Computed values

When the (401̄) surface plane of Bi₂Se₃ (C2/m) (Se-terminated, with Bi, Se, Bi and Se beneath, from the bulk band edges) is calculated with r2SCAN+rVV10, the surface IP is 5.19 eV.
We ran hybrid DFT (HSE06) on the (100) surface of MgCd3Se4 (P-43m) (ending in half a plane of Cd over 2 Se, from the bulk band edges) and found that its surface IP is 6.18 eV.
We ran hybrid DFT (HSE06) on the (112̄0) surface plane of CsNO₃ (P3₁) (terminated by 2 O, with O and Cs₃N₂O beneath, from the bulk band edges) and found that its surface IP is 7.28 eV.
We ran hybrid DFT (HSE06) on the (011) surface plane of Ag₂VO(P₂O₇) (P2₁/c) (terminated by Ag (out of Ag₂O), with half a plane of O, half a plane of O, AgO (out of Ag₂O) and O beneath, from the bulk band edges) and found that its surface IP is 7.11 eV.